Calculated properties

formula & space group & theory & remark & result \\
\hline
ErNbO4 & C2/c & r²SCAN & - & isochoric heat capacity (50 K) 17.4 J/(mol K); isochoric heat capacity (100 K) 48.6 J/(mol K); isochoric heat capacity (200 K) 90.6 J/(mol K); isochoric heat capacity (298 K) 113.4 J/(mol K); isochoric heat capacity (600 K) 138.0 J/(mol K); isochoric heat capacity (1000 K) 145.2 J/(mol K) \\
AlRu6Ti5 & Immm & r²SCAN & - & energy above hull 0.0 meV/atom; cohesive energy 6.26 eV/atom; states at Fermi level 0.23 per eV per atom; unenhanced Sommerfeld coefficient 6.5 mJ/(mol K²); density 8.49 g/cm³ \\
Sc3Ir2Au & P4/mmm & r²SCAN & - & energy above hull 4 meV/atom; cohesive energy 5.99 eV/atom; states at Fermi level 0.37 per eV per atom; unenhanced Sommerfeld coefficient 5.22 mJ/(mol K²); density 11.32 g/cm³; formation energy with spin-orbit coupling -1.032 eV/atom \\
In2YZr & Pmmm & r²SCAN & - & energy above hull 43 meV/atom; cohesive energy 4.14 eV/atom; states at Fermi level 0.53 per eV per atom; unenhanced Sommerfeld coefficient 5.04 mJ/(mol K²); density 7.08 g/cm³ \\
CuAl alloyed with Fe at 5 of 10 Cu positions and Ga at 4 of 10 Al positions & - & r²SCAN & it fails the test of stability & volume change on forming from the elements -5.29 %; heat of formation -0.1283 eV/atom; energy above competing phases 0.0540 eV/atom \\
AlRhZr & P-62m & r²SCAN & - & energy above hull 0.0 meV/atom; cohesive energy 5.83 eV/atom; states at Fermi level 0.56 per eV per atom; unenhanced Sommerfeld coefficient 3.93 mJ/(mol K²); density 7.14 g/cm³ \\
Co15Mn2Sc2 & R-3m & r²SCAN & - & energy above hull 38 meV/atom; cohesive energy 4.61 eV/atom; states at Fermi level 0.60 per eV per atom; unenhanced Sommerfeld coefficient 26.6 mJ/(mol K²); density 7.66 g/cm³ \\
Ba3HgTe3 & P4/nmm & r2SCAN+rVV10, harmonic & - & ratio of the lowest phonon gap's upper edge to its lower (1 if there is no gap) by r2SCAN 1; zero-point energy by r2SCAN 13.8 meV per atom; vibrational entropy at 298 K by r2SCAN 372.4 J/(mol K) \\
Y2RuSi2 & P4/mbm & PBEsol+DMFT & - & electronic heat capacity coefficient γ 6.325 mJ/(mol K²) \\
AuCa2CuP2 & P-6m2 & r²SCAN & - & energy above hull 28 meV/atom; cohesive energy 4.02 eV/atom; states at Fermi level 0.10 per eV per atom; unenhanced Sommerfeld coefficient 1.38 mJ/(mol K²); density 5.66 g/cm³; formation energy with spin-orbit coupling -0.988 eV/atom \\
chalcopyrite As2BeSn & - & r²SCAN & - & vibrational entropy (50 K) 12.4 J/(mol K); vibrational entropy (100 K) 38.0 J/(mol K); vibrational entropy (200 K) 82.4 J/(mol K); vibrational entropy (298 K) 115.2 J/(mol K); vibrational entropy (600 K) 180.0 J/(mol K); vibrational entropy (1000 K) 229.6 J/(mol K) \\
CoMn2 & I41/amd & PBEsol+DMFT & not the ground state & electronic heat capacity coefficient γ 25.080 mJ/(mol K²) \\
Br12Fr5Sb2 & C2/m & r2SCAN+rVV10 & - & energy above hull 81 meV/atom; states at Fermi level 0.34 per eV per atom; unenhanced Sommerfeld coefficient 15.2 mJ/(mol K²); density 4.10 g/cm³; formation energy with spin-orbit coupling -1.333 eV/atom \\
NiPV & Pnma & r²SCAN & - & energy above hull 0.0 meV/atom; cohesive energy 5.07 eV/atom; states at Fermi level 0.50 per eV per atom; unenhanced Sommerfeld coefficient 3.51 mJ/(mol K²); density 6.67 g/cm³ \\
Ca3O5Ti & P21/m & PET-MAD, harmonic, at constant volume, on a structure that the potential relaxed and DFT didn't & - & harmonic heat capacity at 298 K by a learned potential 178.2 J/(mol K) \\
In2Mg5 & Cmcm & r²SCAN & - & energy above hull 22 meV/atom; cohesive energy 2.00 eV/atom; states at Fermi level 0.36 per eV per atom; unenhanced Sommerfeld coefficient 5.95 mJ/(mol K²); density 3.67 g/cm³ \\